| crystal | space group | method | ab-plane electron-phonon resistivity at 300 K [μΩ·cm] | ρ$_c$ (phonon-limited, 300 K) [μΩ·cm] | total EPC strength λ | electronic mean free path at T = 300 K [nm] |
|---|---|---|---|---|---|---|
| SrRuCuSi$_2$ | #119 | r2SCAN | 36.30 | 74.21 | 0.682 | 3.183 |
| Hf2CSe | R-3m | r2SCAN | 27.35 | 258.4 | 0.226 | 10.13 |